Calculated properties

MnB4 (Pnnm); r2SCAN, harmonic, at constant volume; harmonic heat capacity at 298 K by r2SCAN 69.0 J/(mol K)
Zn4B6O12S (I-43m); DFT-r2SCAN; isochoric heat capacity (50 K) 32 J/(mol K); isochoric heat capacity (100 K) 108 J/(mol K); isochoric heat capacity (200 K) 230 J/(mol K); isochoric heat capacity (298 K) 327 J/(mol K); isochoric heat capacity (600 K) 476 J/(mol K); isochoric heat capacity (1000 K) 534 J/(mol K)
Nb2GeSi2As (P4mm); a learned potential, harmonic, on a structure that the potential relaxed and DFT didn't; ratio of the lowest phonon gap's upper edge to its lower (1 if there is no gap) by a learned potential 1; zero-point energy by a learned potential 45.0 meV per atom; vibrational entropy at 298 K by a learned potential 147.6 J/(mol K)
InGaVF6 (P312); r2SCAN+U; vibrational entropy (50 K) 38.7 J/(mol K); vibrational entropy (100 K) 90.0 J/(mol K); vibrational entropy (200 K) 181.8 J/(mol K); vibrational entropy (298 K) 252.9 J/(mol K); vibrational entropy (600 K) 396.9 J/(mol K); vibrational entropy (1000 K) 508.5 J/(mol K)
La6Ge2Bi3Te (C2/m); r2SCAN+rVV10; energy above hull 58 meV/atom; cohesive energy 4.89 eV/atom; states at Fermi level 0.49 per eV per atom; unenhanced Sommerfeld coefficient 13.7 mJ/(mol K²); density 7.07 g/cm³; formation energy with spin-orbit coupling -1.259 eV/atom
ordered Zr2In0.5Al0.5N (P-6m2); DFT-r2SCAN; energy above hull 31 meV/atom; cohesive energy 6.00 eV/atom; states at Fermi level 0.36 per eV per atom; unenhanced Sommerfeld coefficient 3.44 mJ/(mol K²); density 6.55 g/cm³
Li2Ni9Si3O16 (Cm); harmonic phonons (r2SCAN, with PBEsol+U's Born charges); ratio of the lowest phonon gap's upper edge to its lower (1 if there is no gap) by r2SCAN 1.09; zero-point energy by r2SCAN 75.2 meV per atom; vibrational entropy at 298 K by r2SCAN 462 J/(mol K); harmonic heat capacity at 298 K by r2SCAN 543 J/(mol K)
Rh2PtZn3 (P4/mmm); DFT-r2SCAN; energy above hull 19 meV/atom; cohesive energy 4.01 eV/atom; states at Fermi level 0.33 per eV per atom; unenhanced Sommerfeld coefficient 4.74 mJ/(mol K²); density 12.22 g/cm³; formation energy with spin-orbit coupling -0.504 eV/atom
ordered Mg0.25Cd0.75Te (I-42m); r2SCAN+rVV10; isochoric heat capacity (50 K) 24.6 J/(mol K); isochoric heat capacity (100 K) 38.6 J/(mol K); isochoric heat capacity (200 K) 46.4 J/(mol K); isochoric heat capacity (298 K) 48.2 J/(mol K); isochoric heat capacity (600 K) 49.4 J/(mol K); isochoric heat capacity (1000 K) 49.8 J/(mol K)
RhPoAt (C2/m); r2SCAN+rVV10; energy above hull 0.0 meV/atom; states at Fermi level 0.04 per eV per atom; unenhanced Sommerfeld coefficient 0.24 mJ/(mol K²); density 9.71 g/cm³; formation energy with spin-orbit coupling -0.121 eV/atom
ordered Hf0.25Zr0.75 (Imm2); DFT-r2SCAN; energy above hull 35 meV/atom; cohesive energy 5.85 eV/atom; states at Fermi level 0.73 per eV per atom; unenhanced Sommerfeld coefficient 1.71 mJ/(mol K²); density 8.09 g/cm³; formation energy with spin-orbit coupling 0.011 eV/atom
HfTiAg (I4mm); PBEsol+DMFT; electronic heat capacity coefficient γ 3.675 mJ/(mol K²)
ScHf3Zr2 (P-62m); DFT-r2SCAN; energy above hull 13 meV/atom; cohesive energy 5.75 eV/atom; states at Fermi level 0.61 per eV per atom; unenhanced Sommerfeld coefficient 8.64 mJ/(mol K²); density 9.21 g/cm³; formation energy with spin-orbit coupling -0.008 eV/atom
Ti3Se (Cmcm); DFT-r2SCAN; vibrational entropy (50 K) 5.2 J/(mol K); vibrational entropy (100 K) 26.4 J/(mol K); vibrational entropy (200 K) 73.2 J/(mol K); vibrational entropy (298 K) 107.6 J/(mol K); vibrational entropy (600 K) 174.0 J/(mol K); vibrational entropy (1000 K) 224.4 J/(mol K)
ordered Mg0.5Zn0.5Se0.5S0.5 (P3m1); DFT-r2SCAN; vibrational entropy (50 K) 6.8 J/(mol K); vibrational entropy (100 K) 20.2 J/(mol K); vibrational entropy (200 K) 44.4 J/(mol K); vibrational entropy (298 K) 61.8 J/(mol K); vibrational entropy (600 K) 94.8 J/(mol K); vibrational entropy (1000 K) 120.0 J/(mol K)
Rh2Ni3 (Immm), -0.5% biaxial strain in the (100) plane; PBEsol+DMFT; electronic heat capacity coefficient γ 36.050 mJ/(mol K²)
Ba(SCN)2 (C2/c); DFT-r2SCAN; isochoric heat capacity (50 K) 52.5 J/(mol K); isochoric heat capacity (100 K) 86.1 J/(mol K); isochoric heat capacity (200 K) 115.5 J/(mol K); isochoric heat capacity (298 K) 131.6 J/(mol K); isochoric heat capacity (600 K) 151.9 J/(mol K); isochoric heat capacity (1000 K) 162.4 J/(mol K)
VMoP2 (P-3m1); PBEsol+DMFT; electronic heat capacity coefficient γ 5.488 mJ/(mol K²)
CoPd2PtTe6 (R-3), at a pressure of 1 GPa; PBEsol+DMFT; electronic heat capacity coefficient γ 11.93 mJ/(mol K²)
LaSc2Zr (P4/mmm); DFT-r2SCAN; energy above hull 88 meV/atom; cohesive energy 4.34 eV/atom; states at Fermi level 1.49 per eV per atom; unenhanced Sommerfeld coefficient 14.04 mJ/(mol K²); density 4.88 g/cm³
BaCo2Ge2 (I4/mmm); DFT-r2SCAN; isochoric heat capacity (50 K) 41.0 J/(mol K); isochoric heat capacity (100 K) 81.0 J/(mol K); isochoric heat capacity (200 K) 109.5 J/(mol K); isochoric heat capacity (298 K) 117.5 J/(mol K); isochoric heat capacity (600 K) 123.0 J/(mol K); isochoric heat capacity (1000 K) 124.0 J/(mol K)
PdF5 (C2/c); r2SCAN+rVV10; isochoric heat capacity (50 K) 26.4 J/(mol K); isochoric heat capacity (100 K) 58.8 J/(mol K); isochoric heat capacity (200 K) 99.0 J/(mol K); isochoric heat capacity (298 K) 119.4 J/(mol K); isochoric heat capacity (600 K) 140.4 J/(mol K); isochoric heat capacity (1000 K) 146.4 J/(mol K)
non-crystalline Zr7B3; DFT-r2SCAN (remark: a learned potential made the glass); states at Fermi level 0.77 per eV per atom; bare Sommerfeld coefficient 2.2 ×10⁻⁴ k_B/K per atom
InAl2BiSb2 (I-4m2); r2SCAN+rVV10, quasi-harmonic to first order, at constant pressure, with the electrons' part, if any; heat capacity at constant pressure at 300 K by r2SCAN 140.4 J/(mol K)